First-principles data

When VRuGa (space group #194) is calculated with GGA-PBEsol, the conventional cell volume (Z = 2) is 80.35 Å³.
When K₃CuTe₂O₉ (space group #63) is calculated with r²SCAN, the unit-cell volume is 792.6 Å³ and the number of formula units Z is 4.
When Ta3Ru (space group P4/mmm) is calculated with r²SCAN+rVV10, the unit-cell volume is 66.64 Å³, the number of formula units Z is 1 and the volume per atom is 16.66 Å³.
We ran r²SCAN on In₁₂V(PF₆)₁₁F₆ (space group #164) and found that its unit cell volume is 1437 Å³ and its number of formula units Z is 1.
We ran r²SCAN+rVV10 on Ga₂AlTe₃ (space group #12) and found that its unit cell volume is 741.1 Å³, its number of atoms in the cell is 24 and its volume per atom is 30.88 Å³.
We ran r²SCAN+D3(BJ)-ATM on Mo₂RuCu (space group #99) and found that its unit cell volume is 56.41 Å³ and its number of atoms in the cell is 4.
We ran r²SCAN on BaMn2H6 (space group P6/mmm) and found that its volume of the unit cell is 102.4 Å³ and its number of atoms in the cell is 9.
We ran r²SCAN on Li2LaO2(OH) (space group P21/m) and found that its unit cell volume (Z = 2) is 168.0 Å³.
When Ni₃VS₄ (space group #215) is calculated with r²SCAN, the unit cell volume is 143.8 Å³ and the number of atoms in the cell is 8.
When LiNi₂As₂ (space group #69) is calculated with GGA-PBEsol, the unit cell volume is 299.2 Å³ and the number of atoms in the cell is 20.
When W₂NbCN₂ (space group #44) is calculated with r²SCAN+SOC, the volume of the unit cell is 268.0 Å³, the number of atoms in the cell is 24 and the volume per atom is 11.17 Å³.
When C2H6Mg (space group P21/c) is calculated with rVV10, the cell volume (Z = 4) is 307.9 Å³.
We ran DFT-LDA on TiSn₃C₄ (space group #156) and found that its conventional cell volume (8 atoms) is 118.9 Å³.
When Be(HCO3)(OH) (space group Cc) is calculated with HSE, the unit cell volume (Z = 4) is 304.0 Å³ and the volume per atom is 9.500 Å³.
We ran GGA-PBEsol on rock-salt KCl (space group Fm-3m) and found that its unit cell volume (8 atoms) is 243.8 Å³ and its volume per atom is 30.48 Å³.
When MgCdSSe (space group #123) is calculated with PET-MAD-S 1.6 (machine-learned potential), the unit-cell volume is 82.38 Å³ and the number of atoms in the cell is 4.
When BST50 (space group #8) is calculated with SevenNet-l3i5 (machine-learned potential), the cell volume is 258.8 Å³ and the number of atoms in the cell is 20.
We ran PET-OMAD-S (machine-learned potential) on ZrSiC2 (space group P3m1) and found that its volume of the unit cell (Z = 4) is 211.1 Å³.
When CaMo6Se8 (space group R-3) is calculated with r²SCAN, the volume of the unit cell (hexagonal axes, Z = 3) is 951.3 Å³.
We ran optB88-vdW on Sn₄S₅ (space group #87) and found that its unit cell volume is 450.2 Å³, its number of formula units Z is 2 and its volume per atom is 25.01 Å³.
We ran PET-MAD-S 1.6 (machine-learned potential) on Nb₂VNi (space group #40) and found that its cell volume (Z = 4) is 241.2 Å³.
We ran optB86b-vdW on thallium fluoride (space group #62) and found that its unit-cell volume (Z = 4) is 173.1 Å³.
When CaMnF₆ (space group #225) is calculated with SevenNet-0 (machine-learned potential), the unit cell volume is 558.4 Å³ and the number of formula units Z is 4.
We ran GGA-PBEsol on La₂Hf₂O₅Se₂ (space group #139) and found that its cell volume V (Z = 2) is 398.8 Å³.
When Sc₃InAlN₅ (space group #44) is calculated with r²SCAN+SOC, the conventional cell volume is 221.2 Å³ and the number of formula units Z is 2.
When ε-bismuth oxide is calculated with HSE, the cell volume (Z = 4) is 382.8 Å³.
We ran r²SCAN+rVV10 on KTlO₂ (space group #140) and found that its volume of the unit cell (Z = 4) is 266.4 Å³.
We ran r²SCAN on LaPdPb (space group #189) and found that its volume of the conventional unit cell is 225.4 Å³, its number of formula units Z is 3 and its volume per atom is 25.04 Å³.
When BaPd₂PAs (space group #99) is calculated with SevenNet-l3i5 (machine-learned potential), the unit cell volume (Z = 1) is 112.1 Å³.
When Fe₇Pd (space group #139) is calculated with SevenNet-0 (machine-learned potential), the cell volume is 197.9 Å³ and the number of formula units Z is 2.
When MgBeSe₂ (space group #122) is calculated with r²SCAN+rVV10, the volume of the conventional unit cell (16 atoms) is 338.1 Å³.
When AuCd2AlSe4 (space group I-42m) is calculated with HSE, the unit cell volume is 425.1 Å³ and the number of atoms in the cell is 16.